{"formula": "K4BeBi2", "sg": "#166", "xc": "r²SCAN shifted to the HSE06 gap+SOC", "theoretical absorption onset relative to the band gap [eV]": 0.84, "threshold energy for direct absorption of 10 per micrometer [eV]": 1.86, "coefficient of direct absorption for 589 nm light [per μm]": 12, "ideal solar conversion efficiency of a 0.5 micron thick PV cell without phonon-assisted absorption [%]": 11.7}
{"formula": "Sr6Bi3Sb", "sg": "#14", "xc": "r²SCAN shifted to the HSE06 gap+SOC", "theoretical absorption onset relative to the band gap [eV]": 0.00, "threshold energy for direct absorption of 10 per micrometer [eV]": 1.57, "coefficient of direct absorption for 589 nm light [per μm]": 29, "ideal solar conversion efficiency of a 0.5 micron thick PV cell without phonon-assisted absorption [%]": 16.6}